First-principles data

[r2SCAN meta-GGA] Ta-Nb-Fe compound Ta₃NbFe₈ in R3m: magnitude of the Ta spin magnetic moment with spin-orbit coupling = 0.29 μ_B, magnitude of the Fe spin magnetic moment with spin-orbit coupling = 2.40 μ_B, spin contribution to the total magnetic moment with SOC = 16.80 μB per formula unit
[r2SCAN meta-GGA] Sr6MgRu2O12 in C2/m: energy above the ground-state hull = 0.0 meV atom⁻¹, energy of cohesion = 5.36 eV atom⁻¹, crystal density = 5.43 g/cc
[r2SCAN with HSE06 band edges] lithium platinum hydride Li₂PtH₆ in Fm3̄m, Cd-on-Li substitution (CdLi): E(0/+) - E_VBM = 3.86 eV, E_CBM - E(0/+) = 0.03 eV
[r2SCAN+rVV10] cesium antimonide Cs₂Sb in Pnma: number of 5p electrons per cesium atom in filled states = 6.0, occupied Cs 5p band centre relative to the VBM = -10.03 eV, number of 5s electrons per antimony atom in filled states = 1.8, occupied Sb 5s band centre relative to the VBM = -7.87 eV, number of 5p electrons per antimony atom in filled states = 4.4, occupied Sb 5p band centre relative to the VBM = -1.06 eV
[r2SCAN meta-GGA] (001) monoclinic BaCO₃ surface in P2₁/m: surface ionization potential (IP) = 5.4 eV
[r2SCAN+U shifted to the HSE06 gap] PbNi(SeO₃)₂ in Cmc2₁: long-wavelength index of refraction = 2.01, electronic contribution to the dielectric constant = 4.03, index of refraction n for 589 nm light = 2.06, double refraction at long wavelengths = 0.107, birefringence at 589 nm = 0.114, Abbe number = 30
[r2SCAN meta-GGA] Y₈C₃NS₄ in R3̄m: plasma frequency ωp = 3.12 eV, rms Fermi velocity ⟨v_F²⟩^(1/2) = 7.01 ×10⁵ m/s, product of resistivity and mean free path = 35.8 ×10⁻¹⁶ Ω m², lowest Drude plasma frequency = 2.97 eV, ħω_p (max) = 3.19 eV, resistivity–mean free path product along the best axis = 34.6 ×10⁻¹⁶ Ω m²
[r2SCAN with HSE06 band edges] MgCN2 in R-3m, interstitial Mg, in the growth that favours it most: formation energy (charge +2, Fermi level at VBM) = -0.62 eV, formation energy (charge +1, Fermi level at VBM) = 1.53 eV
[r2SCAN meta-GGA] Rh5PtZn6 in Cmmm: imaginary dielectric function ε2 (interband only) at 3 eV = 11, imaginary dielectric function ε2 (interband only) at 5 eV = 4.7
[PET-OMat-S (machine-learned potential)] BeHg3S4 in I-42m: min. optical phonon freq. at Γ (imag. as negative) = 34.78 cm⁻¹
[r2SCAN meta-GGA] Gd-Zn compound GdZn₂ in Fd3̄m: largest atomic magnetic moment = 7.27 μ_B, magnetisation μ0M = 0.00 T, magnitude of the spin polarisation P at the Fermi energy = 0.00 %, energetic preference for ferromagnetism over the lowest-lying alternative ordering = -21 meV per magnetic atom
[r2SCAN meta-GGA] Cr-Rh-Ir compound Cr₄RhIr₇ in P1̄: Rh-site Vzz = 2.20 ×10²¹ V/m², ηQ(Rh) = 0.35